Calculated properties

compound; symmetry; theory; result
MgSe2; Pnnm; DFT (r2SCAN); "unit cell volume 139.3 Å³; number of formula units Z 2"
NaInTe2; I4/mcm; PET-OMat-S (machine-learned potential); "unit cell volume 517.4 Å³; number of formula units Z 4; volume per atom 32.34 Å³"
ZrNbCr4; F-43m; DFT (LDA); "unit cell volume (Z = 4) 327.9 Å³; volume per atom 13.66 Å³"
ScNbAlGaSb2; Cm; MACE-MPA-0 (machine-learned potential); "unit cell volume 480.2 Å³; number of atoms in the cell 24; volume per atom 20.01 Å³"
Si2GeN4; P2_1/m; PET-OMat-S+D3(BJ) (machine-learned potential); "unit cell volume 155.3 Å³; number of atoms in the cell 14; volume per atom 11.09 Å³"
MgAu2Se4; I4_1/a; PET-OMat-S (machine-learned potential); "unit cell volume 641.8 Å³; number of formula units Z 4"
CaMg2Ga10; Fmmm; DFT (r2SCAN); "unit cell volume 1009 Å³; number of atoms in the cell 52"
Ca3As2P; P-62m; SevenNet-0 (machine-learned potential); "unit cell volume (12 atoms) 313.1 Å³; volume per atom 26.09 Å³"